Computed values

I4/mmm Pt2Si(112) on I41/amd Zr9S2(110); r2SCAN+rVV10; ideal work of separation (W_sep) 4.18 J m-2; minimum interfacial distance 2.52 Å; ΔΦ (film relative to the substrate) 1.87 eV
barium calcium palladium arsenide BaCaPd2As2 [P-3m1, trigonal]; r2SCAN; Fermi-level DOS projected onto Ba 5d orbitals (per eV per Ba atom) 0.30; Fermi-level DOS projected onto Ca 3d orbitals (per eV per Ca atom) 0.28; Fermi-level DOS projected onto Pd 4d orbitals (per eV per Pd atom) 0.58; Fermi-level DOS projected onto As 4s orbitals (per eV per As atom) 0.021; Fermi-level DOS projected onto As 4p orbitals (per eV per As atom) 0.98
AgSiTe2 [Pc, monoclinic]; r2SCAN+rVV10; density 5.49 g cm⁻³; energy relative to competing phases 14 meV atom⁻¹; E_coh 3.33 eV atom⁻¹
La-Cu-Au compound La3Cu3Au2 [Cmcm, orthorhombic]; r2SCAN; Fermi-level DOS projected onto La 5d orbitals (per eV per La atom) 1.18; Fermi-level DOS projected onto La 4f orbitals (per eV per La atom) 0.12; Fermi-level DOS projected onto Cu 3d orbitals (per eV per Cu atom) 0.073; Fermi-level DOS projected onto Au 5d orbitals (per eV per Au atom) 0.062
Sr2TeBr2 [R-3m]; rev-vdW-DF2; lowest zone-center optical phonon frequency (negative if imaginary) 55.06 1/cm
Mo-Ru-Al compound MoRu2Al6 [Fmmm, orthorhombic]; optB88-vdW; density of states N(E) averaged over approximately E_F ± 0.2 eV 0.695 states/eV per atom
ordered BBr1.5I1.5 [P-6, hexagonal], at 1 GPa; HSE06+D3; V/N 34.0 Å³/atom
Li3Cu2F7 [Cmc21]; r2SCAN; net magnetization 0.00 μB/atom
Y2Rh2Zn [Immm], (010) surface, 5.8 Å film; r2SCAN; average nearest-neighbor distance ⟨d_NN⟩ 2.585 Å; extent of the slab's atomic coordinates along the surface normal 4.832 Å; shortest nearest-neighbor distance 2.402 Å
La6IrAg2 [P21/c]; r2SCAN; theoretical band gap in the presence of spin-orbit coupling 0.00 eV
cesium hexafluoroantimonate (CsSbF6) [R-3, rhombohedral]; r2SCAN; ΔE_f -2.80 eV atom⁻¹
Pt2HfSn [Cmcm]; r2SCAN; D(E_F) with spin-orbit interaction 0.41 per eV per atom
PdCu4Sb [F-43m], at 8 GPa; HSE06; density of states N(E) averaged over approximately E_F ± 0.2 eV 0.332 states/eV per atom
Mn4Co3Ru [Pmmm]; r2SCAN; avg. Bader charge (Mn) 0.52 e; avg. Bader charge (Co) -0.43 e; avg. Bader charge (Ru) -0.78 e
Ba-Zn-Ga-Al compound BaZnGa2Al [I-4m2, tetragonal], +2% uniaxial strain along [001]; HSE06; density of states N(E) averaged over approximately E_F ± 0.2 eV 0.262 states/eV per atom; elastic strain energy 1.910 meV atom⁻¹; uniaxial tensile stress (negative in compression) 1.351 GPa
Ca4CrCo2C5 [C2/m]; r2SCAN; avg. Bader charge (Ca) 1.43 e; avg. Bader charge (Cr) 0.55 e; avg. Bader charge (Co) -0.39 e; avg. Bader charge (C) -1.10 e
silver tantalum oxide Ag2Ta4O11 [R-3c, rhombohedral], native Ta interstitial, in equilibrium with the phases into which the crystal would decompose; r2SCAN with HSE06 band edges (remark: further charges may be stable); formation energy (charge +5, Fermi level at VBM) -4.73 eV; formation energy (charge +2, Fermi level at VBM) 4.26 eV; formation energy (charge +1, Fermi level at VBM) 7.93 eV
La-Zr-Co compound La2ZrCo9 [R-3m, rhombohedral]; r2SCAN; avg. Bader charge (La) 1.07 e; avg. Bader charge (Zr) 1.64 e; avg. Bader charge (Co) -0.42 e
Rb2CdGeBr6 [R-3]; r2SCAN+rVV10; V/N 32.2 Å³/atom
Ca-Au-Sn compound Ca4AuSn3 [Pmm2, orthorhombic]; r2SCAN; CIE L* 72; redness (a*) -3; yellowness (b*) 6; CIELAB chroma C* 7
Zr8Co2Rh [C2/m]; r2SCAN; ΔE_f -0.21 eV atom⁻¹
CsLaFe12O20 [F23]; r2SCAN+U; G-modulus 29 GPa; E 77 GPa
W-Pt compound W8Pt [I4/mmm, tetragonal], at 8 GPa; PET-OMat-S (machine-learned potential); V/N 15.7 Å³/atom
ordered ZrTe0.25Se1.75 [P3m1, trigonal]; HSE06; theoretical E_gap 0.69 eV
monoclinic gallium oxide, C dopant on an O site adjacent to a C dopant on an O site; HSE06 (remark: C_O–C_O(+4) may not be converged; the host may rearrange around C_O–C_O(+4)); net spin magnetic moment m_s at defect charge +4 0 Bohr magnetons
scandium boride Sc2B [P-3m1, trigonal], on the lattice of Sc2C; r2SCAN+D3(BJ); lowest zone-center optical phonon frequency (negative if imaginary) 174.5 1/cm
NbRuSi [P-6m2], +1% biaxial strain in the (10-10) plane; BLYP; V/N 15.9 Å³/atom
BaCu2GaGe [P4/nmm]; r2SCAN; CIE L* 79; redness (a*) 1; yellowness (b*) 22; CIELAB chroma C* 22
titanium indium antimonide Ti2InSb3 [P-4m2, tetragonal]; r2SCAN (remark: metallic, and in good metals electrons carry most of the heat); carrier thermal conductivity at 300 K according to the Wiedemann–Franz law 14 W m-1 K-1; bulk/shear modulus ratio 1.69; longitudinal sound velocity 4.63 km s⁻¹; transverse speed of sound 2.66 km s⁻¹; average elastic wave velocity v_m 2.95 km s⁻¹; Debye temperature θ_D 314 K; κ_ph,min 0.71 W m-1 K-1
Sr2RhZn [Amm2]; r2SCAN; rhodium electric field gradient (V_zz) 2.72 ×10²¹ V/m²; Rh quadrupolar asymmetry parameter η_Q 0.45; zinc electric field gradient (V_zz) -6.47 ×10²¹ V/m²; Zn quadrupolar asymmetry parameter η_Q 0.61; modulus of the zinc nuclear quadrupole coupling e²Qq/h 19.1 MHz; highest pure quadrupole resonance frequency of zinc 5.39 MHz
AgCuP2O6 [C2/c, monoclinic]; r2SCAN (remark: elastically unstable); density 4.22 g cm⁻³
Hf-Co-Ni compound Hf3Co2Ni [Cmmm, orthorhombic]; r2SCAN+SOC; orbital contribution to the Co magnetic moment with spins oriented along the a axis 0.066 Bohr magnetons; orbital contribution to the Ni magnetic moment with spins oriented along the a axis 0.033 Bohr magnetons; Co orbital magnetic moment (spin quantization axis along c) 0.068 Bohr magnetons; Ni orbital magnetic moment (spin quantization axis along c) 0.037 Bohr magnetons